| Formula | Space group | Functional | Remark | Result |
|---|---|---|---|---|
| orthorhombic KTeF7 | Cmcm | r2SCAN | - | unit cell volume 800.6 Å³; number of formula units Z 4 |
| CuMg(OH)4 | C2/c | r2SCAN+U+rVV10 | - | unit cell volume 342.4 Å³; number of formula units Z 4; volume per atom 8.560 Å³ |
| rhombohedral Y2SiS | R-3m | r2SCAN | - | unit cell volume (hexagonal axes, 12 atoms) 281.0 Å³; volume per atom 23.41 Å³ |
| trigonal Ga2Sb4P5As | P3m1 | r2SCAN | doubtful: it relaxed to a cell whose proportions differ from the given one's by over 8% | unit cell volume (12 atoms) 362.2 Å³; volume per atom 30.18 Å³ |
| monoclinic SbSe2 | C2/m | rev-vdW-DF2 | - | unit cell volume (24 atoms) 647.5 Å³ |
| orthorhombic In4Ga2NPSb4 | Pmm2 | PET-OMat-S (machine-learned potential) | - | unit cell volume (12 atoms) 341.1 Å³ |
| WCr3 | Fm-3m | PET-OMat-S (machine-learned potential) | - | unit cell volume 204.7 Å³; number of formula units Z 4; volume per atom 12.79 Å³ |
| Ba2TiO4 | P21/c | PBE+D3 | - | unit cell volume 494.8 Å³; number of atoms in the cell 28 |
| monoclinic CoCu3Ni | Cm | PET-OMat-S (machine-learned potential) | - | unit cell volume (10 atoms) 113.9 Å³ |
| epsilon-ZrH2 | I4/mmm | r2SCAN | - | unit cell volume (6 atoms) 54.91 Å³; volume per atom 9.151 Å³ |
| tetragonal Sr2TiMoO6 | I4/m | PBE | - | unit cell volume 250.6 Å³; number of formula units Z 2 |
| Hf4Ga3Al | Pmmm | MACE-MPA-0 (machine-learned potential) | - | unit cell volume (8 atoms) 147.2 Å³; volume per atom 18.40 Å³ |